Simulation summary

r2SCAN meta-GGA run on Sr2CuF6 [Cmce] finished: unit-cell volume = 480.6 Å³, number of atoms in the cell = 36
DFT (PBEsol) run on In1 La3 S6 [R3] finished: unit-cell volume (hexagonal axes, 30 atoms) = 801.3 Å³, volume per atom = 26.71 Å³
HSE06 hybrid DFT run on Nb1 O4 Y1 [P2/c] finished: unit-cell volume (12 atoms) = 145.8 Å³
DFT (PBE) run on F6 K2 Ni1 Pt1 [Fm-3m] finished: unit-cell volume = 602.8 Å³, number of formula units Z = 4
r2SCAN meta-GGA run on Hf3 O8 Zr1 [Amm2] finished: unit-cell volume = 264.6 Å³, number of atoms in the cell = 24
DFT (PBEsol) run on Li1 Ni8 [I4/mmm] finished: unit-cell volume = 187.0 Å³, number of formula units Z = 2
r2SCAN meta-GGA run on Co1 Fe1 Ni4 [Pmmm] finished: unit-cell volume (6 atoms) = 64.47 Å³, volume per atom = 10.75 Å³
r2SCAN meta-GGA run on Ca1 N2 V1 [P4/nmm] finished: unit-cell volume = 102.1 Å³, number of formula units Z = 2
PET-OMAD-S+D3(BJ) (machine-learned potential) run on Cd5 Se2 Te3 [I-4m2] finished: unit-cell volume = 611.9 Å³, number of formula units Z = 2
MEAM (force field) run on Ni1 Ti2 [Fm-3m] finished: unit-cell volume (12 atoms) = 194.1 Å³
DFT (PBE) run on Hf1 Mo1 O8 Ti1 W1 [Pmmm] finished: unit-cell volume = 140.6 Å³, number of formula units Z = 1
TM run on In1 N4 Sc1 Y2 [Cmmm] finished: unit-cell volume = 214.6 Å³, number of atoms in the cell = 16
r2SCAN meta-GGA run on Ag3 Au1 Ba3 In2 [Cm] finished: unit-cell volume (Z = 2) = 544.7 Å³
r2SCAN+rVV10 run on B1 F1 Hg3 O3 [R3m] finished: unit-cell volume (hexagonal axes, 24 atoms) = 325.9 Å³, volume per atom = 13.58 Å³
DFT (PBE) run on Li3As [P6/mmm] finished: unit-cell volume (4 atoms) = 87.79 Å³
r2SCAN+U run on Fe1 O4 Zn3 [P21] finished: unit-cell volume = 191.8 Å³, number of formula units Z = 2
SCAN run on h-ScN [P63/mmc] finished: unit-cell volume = 53.39 Å³, number of atoms in the cell = 4
SevenNet-0 (machine-learned potential) run on Ge1 In2 O7 Si1 [Cm] finished: unit-cell volume (22 atoms) = 284.5 Å³, volume per atom = 12.93 Å³
rMS-RPBEl run on Mg1 Ni1 Pt1 Zn1 [F-43m] finished: unit-cell volume = 221.2 Å³, number of formula units Z = 4, volume per atom = 13.83 Å³
r2SCAN+U+rVV10 run on Br5 Fe1 Na1 Tl1 [C2/c] finished: unit-cell volume (Z = 4) = 1057 Å³
HSE06 hybrid DFT run on Yb2Ti2O7 [Fd-3m] finished: unit-cell volume (Z = 8) = 1001 Å³
DFT (PBE) run on Hg2 Mg1 S2 Se1 [P3m1] finished: unit-cell volume = 161.4 Å³, number of formula units Z = 1
DFT-LDA run on Ca1 H6 Mg1 Sr1 [P3m1] finished: unit-cell volume (Z = 1) = 94.37 Å³
r2SCAN meta-GGA run on C5 F1 Ti6 [C2/m] finished: unit-cell volume (Z = 2) = 249.6 Å³, volume per atom = 10.40 Å³
r2SCAN+U run on Fe3 Mn3 O16 Te2 [P1] finished: unit-cell volume (24 atoms) = 276.5 Å³
r2SCAN meta-GGA run on LaNiH8 [P63/mmc] finished: unit-cell volume = 144.6 Å³, number of formula units Z = 2
r2SCAN+D4+SOC run on Al2 As1 B1 P2 [I-4m2] finished: unit-cell volume = 215.3 Å³, number of atoms in the cell = 12, volume per atom = 17.95 Å³
DFT-LDA run on Ag1 Cu2 O6 Sc1 Y2 [C2] finished: unit-cell volume (Z = 2) = 340.0 Å³, volume per atom = 14.16 Å³
DFT (PBEsol) run on Ag2 Ni1 Zn5 [I4/mmm] finished: unit-cell volume (Z = 2) = 221.3 Å³
HSE06 hybrid DFT run on Mg2 O8 Sr1 V2 [R3m] finished: unit-cell volume (hexagonal axes, 39 atoms) = 485.6 Å³
SevenNet-l3i5 (machine-learned potential) run on Au2AgCu2In [P-6m2] finished: unit-cell volume (Z = 1) = 99.27 Å³, volume per atom = 16.55 Å³
r2SCAN meta-GGA run on Mg1 Nb4 O10 [P1] finished: unit-cell volume (Z = 1) = 177.2 Å³